Computed values

MnZn3 [P4/mmm]; PBE; unit cell volume (4 atoms): 55.09 Å³
In2Al2Ga2Te5Se [Cm]; HSE06+D3; unit cell volume (24 atoms): 767.6 Å³; volume per atom: 31.98 Å³
triclinic MoW2O7 [P1, triclinic]; r2SCAN+U+rVV10; unit cell volume: 471.2 Å³; number of formula units Z: 4; volume per atom: 11.78 Å³
Sc5Re2C7 [Cmmm]; r2SCAN+rVV10; unit cell volume: 338.8 Å³; number of atoms in the cell: 28
Sc4C2As [Cmcm]; r²SCAN; unit cell volume (28 atoms): 451.1 Å³
orthorhombic Ti3P4 [Pnma, orthorhombic]; PBEsol; unit cell volume (28 atoms): 438.6 Å³
rhombohedral In2N [R-3m, rhombohedral]; HSE06+D3(BJ); unit cell volume (hexagonal axes): 295.1 Å³; number of formula units Z: 6; volume per atom: 16.40 Å³
Ni6SbAs [Cmmm]; r²SCAN; unit cell volume: 190.4 Å³; number of atoms in the cell: 16
Ra2AcBiO6 [P21]; r²SCAN; unit cell volume (20 atoms): 371.8 Å³
cubic Sr3BaF8 [Pm-3m, cubic]; PET-MAD-S 1.6 (machine-learned potential); unit cell volume: 204.9 Å³; number of atoms in the cell: 12
monoclinic Fe2O3 [C2/c, monoclinic]; HSE06+D3; unit cell volume (40 atoms): 431.6 Å³
rhombohedral CrF3 [R-3c, rhombohedral]; HSE06; unit cell volume (hexagonal axes, Z = 6): 299.8 Å³